Computed values

Formula, Space group, Functional, Remark, Result
C3H3S2I, "P-1, No. 2", HSE06+D3, -, unit cell volume 299.5 Å³; number of formula units Z 2
copper diphosphide (CuP2), "P21/c, No. 14", PBEsol, -, cell volume 187.4 Å³; number of formula units Z 4
SnWO5, "I4mm, No. 107", LDA, doubtful, unit cell volume 257.0 Å³; number of formula units Z 2
Cs3Mn5O12, "Pm, No. 6", r2SCAN+U, -, conventional cell volume (Z = 1) 386.2 Å³
Cs2AgYF6, "Fm-3m, No. 225", r2SCAN, -, volume of the conventional unit cell (Z = 4) 784.4 Å³; volume per atom 19.61 Å³
MgZnO2, I41/amd, HSEsol, -, unit cell volume 148.6 Å³; number of formula units Z 4; volume per atom 9.287 Å³
Zr4Os3Cl2, "I4/mmm, No. 139", PBE, -, conventional cell volume (18 atoms) 365.8 Å³; volume per atom 20.32 Å³
YNiTiS5, "Pbam, No. 55", r2SCAN+rVV10, -, cell volume V 608.0 Å³; number of formula units Z 4; volume per atom 19.00 Å³
Hf4MnNiP2, "Pm, No. 6", r2SCAN, -, cell volume (8 atoms) 131.9 Å³; volume per atom 16.49 Å³
AgInZrTe4, "Cm, No. 8", r2SCAN+rVV10, -, cell volume (Z = 2) 430.8 Å³
Y6Fe2Pd, "Immm, No. 71", r2SCAN, -, unit cell volume (Z = 4) 899.6 Å³
Ba2SrCu3F14, "C2/c, No. 15", r2SCAN, -, cell volume V 1086 Å³; number of atoms in the cell 80
Ti2C, P42/mnm, optB86b-vdW, -, cell volume (Z = 2) 78.40 Å³; volume per atom 13.07 Å³
La3Ge2Cl, "Immm, No. 71", r2SCAN, -, cell volume V (12 atoms) 356.6 Å³; volume per atom 29.72 Å³
Sn5CdSe6, "C2/m, No. 12", r2SCAN, -, unit cell volume (Z = 2) 641.9 Å³
BaRhZn, "P-6m2, No. 187", r2SCAN, -, unit-cell volume 76.02 Å³; number of formula units Z 1
bcc silver, -, MACE-MPA-0 (machine-learned potential), -, cell volume V (2 atoms) 36.52 Å³
Ga2Si2O7, "P21/c, No. 14", SevenNet-l3i5 (machine-learned potential), -, cell volume V 250.4 Å³; number of formula units Z 2
iron oxychloride (FeOCl), "Pmmn, No. 59", vdW-DF-cx, -, unit-cell volume 96.84 Å³; number of atoms in the cell 6
MoAgCl6, "R-3, No. 148", PBEsol, -, cell volume (hexagonal axes) 543.1 Å³; number of atoms in the cell 24; volume per atom 22.63 Å³
BiGaO3, Pcca, r2SCAN+rVV10, -, conventional cell volume 273.8 Å³; number of formula units Z 4
PdGa, "Pnma, No. 62", PBEsol, -, cell volume (8 atoms) 119.4 Å³; volume per atom 14.93 Å³
K4TcO4, "C2/m, No. 12", r2SCAN, -, cell volume 346.0 Å³; number of atoms in the cell 18; volume per atom 19.22 Å³
PbSrSn2Se6, Imm2, PBEsol, -, unit cell volume (20 atoms) 557.7 Å³; volume per atom 27.88 Å³
TiW3B4, "Pmm2, No. 25", r2SCAN, -, volume of the unit cell 82.32 Å³; number of atoms in the cell 8
Sr3PtO4, "I4/mmm, No. 139", r2SCAN, -, unit-cell volume 251.2 Å³; number of formula units Z 2
KZr2TiN4, "R-3m, No. 166", r2SCAN, -, unit cell volume (hexagonal axes) 310.3 Å³; number of formula units Z 3
YInS2, "R-3m, No. 166", SevenNet-l3i5 (machine-learned potential), -, "volume of the unit cell (hexagonal axes, Z = 3) 312.6 Å³"
NaPbN, P-1, r2SCAN, -, unit cell volume (6 atoms) 133.6 Å³
9R-BaRuO3, R-3m, PET-MAD-S 1.6 (machine-learned potential), -, volume of the conventional unit cell (hexagonal axes) 618.1 Å³; number of atoms in the cell 45; volume per atom 13.74 Å³
Au2MgZn, "P4/mmm, No. 123", GAM, -, unit-cell volume (4 atoms) 70.90 Å³
niobium diboride (NbB2), "C2/m, No. 12", r2SCAN, -, unit cell volume 233.3 Å³; number of formula units Z 8